Computed values

Ti3AlN [Pm-3m]
functional: PET-MAD-S 1.6 (machine-learned potential)
cell volume V: 69.85 Å³
number of formula units Z: 1

MgBeZn₂O₄ (magnesium beryllium zinc oxide) [I4̄2m]
functional: SevenNet-l3i5 (machine-learned potential)
cell volume V: 172.1 Å³
number of formula units Z: 2

ZrNi₆Al intermetallic [P4/mmm]
functional: r²SCAN+SOC
unit cell volume (8 atoms): 94.89 Å³

NaLiSc2Te4 [P4/mmm]
functional: PBE
volume of the unit cell: 212.7 Å³
number of formula units Z: 1

Tl₂PmYSe₄ (thallium promethium yttrium selenide) [P2/m]
functional: r²SCAN+rVV10
cell volume V (8 atoms): 234.1 Å³

LaSc₅N₆ (lanthanum scandium nitride) [P3̄m1]
functional: PET-MAD-S 1.6 (machine-learned potential)
volume of the unit cell: 147.0 Å³
number of atoms in the cell: 12
volume per atom: 12.25 Å³

Fr₂HgI₂Cl₂ [P2₁/m]
functional: r²SCAN+rVV10
conventional cell volume (14 atoms): 587.7 Å³

PdAuAgIn2 [P3m1]
functional: r2SCAN
conventional cell volume (Z = 1): 99.96 Å³
volume per atom: 19.99 Å³